DFT results

| Crystal | Space group | Theory | Result |
|---|---|---|---|
| La31Bi | Pm-3m | r2SCAN | volume of the conventional unit cell (Z = 1) 1162 Å³ |
| monoclinic TaWCu2 | Pm, no. 6 | HSE03 | conventional cell volume (Z = 1) 57.70 Å³ |
| GaAl2H9 | P-3m1 | PET-MAD-S 1.6 (machine-learned potential) | unit cell volume 119.7 Å³; number of formula units Z 1 |
| rhombohedral ordered AlP0.2Sb0.8 | R3m, no. 160 | r2SCAN | cell volume V (hexagonal axes) 828.8 Å³; number of atoms in the cell 30 |
| AlHf2NbO8 | I-4 | PBEsol | cell volume 248.2 Å³; number of formula units Z 2; volume per atom 10.34 Å³ |
| triclinic TiSnF8 | P-1, no. 2 | r2SCAN+rVV10 | unit cell volume 254.4 Å³; number of atoms in the cell 20; volume per atom 12.72 Å³ |
| tetragonal boron monophosphide | P42/mnm, no. 136 | PET-MAD-S 1.6 (machine-learned potential) | volume of the conventional unit cell 98.45 Å³; number of formula units Z 4; volume per atom 12.31 Å³ |
| rhombohedral titanium disulphide | R-3m, no. 166 | r2SCAN+rVV10 | cell volume V (hexagonal axes) 190.4 Å³; number of formula units Z 3; volume per atom 21.16 Å³ |
| C3H9ClSn | P21/m | HSE06+D3 | unit cell volume 339.2 Å³; number of atoms in the cell 28 |
| cubic BaRaCaWO6 | F-43m, no. 216 | PET-MAD-S 1.6 (machine-learned potential) | unit-cell volume (Z = 4) 607.9 Å³ |
| trigonal ordered Ga0.5Al0.5Sb | P3m1, no. 156 | PET-OMat-S (machine-learned potential) | cell volume (8 atoms) 241.2 Å³ |
| monoclinic RbKGe2Cl6 | P21, no. 4 | r2SCAN+rVV10 | unit-cell volume 556.2 Å³; number of formula units Z 2; volume per atom 27.81 Å³ |
| Pb2ScTaO6 | P4/mmm | LDA | cell volume 130.1 Å³; number of formula units Z 1 |
| Pb2MnI6 | R-3m | r2SCAN+rVV10 | unit-cell volume (hexagonal axes) 1054 Å³; number of atoms in the cell 27 |
| AlSi3C3NF | P-3m1 | r2SCAN+rVV10 | unit cell volume (18 atoms) 192.6 Å³; volume per atom 10.70 Å³ |
| ScTi5W2Zn4 | I4/mmm | PBEsol | conventional cell volume (Z = 2) 377.4 Å³ |